## Ca₂Pt₆GeAs (No. 59)
r²SCAN results
Ca 3d PDOS at E_F (states/eV/Ca atom): 0.17
Pt 5d PDOS at E_F (states/eV/Pt atom): 0.38
Ge 4s PDOS at E_F (states/eV/Ge atom): 0.028
Ge 4p PDOS at E_F (states/eV/Ge atom): 0.45
As 4s PDOS at E_F (states/eV/As atom): 0.054
As 4p PDOS at E_F (states/eV/As atom): 0.49